DFT results

formula	symmetry	theory	remark	result
DyWB₄	Pbam	MACE-MPA-0 (machine-learned potential)	-	unit-cell volume 252.7 Å³; number of atoms in the cell 24
InCuS₂	P3m1	HSE06 hybrid DFT	-	unit-cell volume (4 atoms) 78.03 Å³
RhSn4	Ccce	DFT (PBEsol)	-	unit-cell volume 454.5 Å³; number of formula units Z 4; volume per atom 22.73 Å³
ThCr2Si2-type BaCo2As2	I4/mmm	DFT-LDA	doubtful	unit-cell volume 183.2 Å³; number of formula units Z 2
Ba2SrCaNb4O12	I4/mmm	MACE-MPA-0 (machine-learned potential)	-	unit-cell volume (40 atoms) 552.6 Å³
LiScTe2	P-3m1	r2SCAN meta-GGA	-	unit-cell volume (4 atoms) 104.1 Å³; volume per atom 26.03 Å³
zincblende cadmium sulfide	F4̄3m	PET-OMat-S+D3(BJ) (machine-learned potential)	-	unit-cell volume (Z = 4) 201.5 Å³
In₁₀Sn₄Bi	I4/m	DFT (PBEsol)	-	unit-cell volume (Z = 2) 902.1 Å³
MgCdCu₄O₆	Pmm2	AM05+U	-	unit-cell volume 128.3 Å³; number of atoms in the cell 12
Hf₄AlC₂Te	P6̄m2	PET-OMat-S (machine-learned potential)	-	unit-cell volume 138.0 Å³; number of atoms in the cell 8
4H-silicon carbide	-	DFT (PBEsol)	-	unit-cell volume 82.55 Å³; number of atoms in the cell 8; volume per atom 10.32 Å³
RaHfTeO6	P-31c	r2SCAN meta-GGA	-	unit-cell volume (18 atoms) 300.6 Å³
WSTe	P6̄m2	DFT-LDA	-	unit-cell volume 122.6 Å³; number of formula units Z 2; volume per atom 20.43 Å³
hcp lutetium	-	PBE0	-	unit-cell volume (2 atoms) 60.90 Å³
nickel orthotellurate	R3	r2SCAN+D4	-	unit-cell volume (hexagonal axes, Z = 3) 307.8 Å³; volume per atom 10.26 Å³
rocksalt europium sulfide	Fm3̄m	LAK	-	unit-cell volume (8 atoms) 211.3 Å³